First-principles data

ZrCoRbSe3 (P2_1/m) was studied in r2SCAN+rVV10, where its magnetic moment per atom equals 0.0 μ_B/atom.

Within PBEsol, Ni6Ge2Si (P-6) is found to have a lowest q = 0 optical phonon frequency ν_opt (minus sign if imaginary) of 90.88 cm-1, a basal-plane resistivity due to electron-phonon scattering at 300 K of 16.57 uOhm cm, a c-axis electron-phonon resistivity at 300 K of 11.29 uOhm cm, a total EPC strength λ of 0.202 and a conduction-electron mean free path at 300 K of 11.97 nm.